DFT results

LiVS$_{3}$ (lithium vanadium sulfide) (Cm, #8) by GGA-PBEsol (remark: doubtful) → low-frequency dielectric constant 10.2
SrCd2PbTeSe3 (Pm) by GGA-PBEsol → low-frequency dielectric constant 15.2
YTlSSe (P-6m2), -2.4% uniaxial strain along [0001] by r²SCAN → low-frequency dielectric constant 20.0
Cu$_{2}$MgSiSe$_{2}$S$_{2}$ (C2, #5) by r²SCAN → low-frequency dielectric constant 8.8